DFT results

* CaCN2 (Cmc21): HSE06 calculated least direct gap 3.37 eV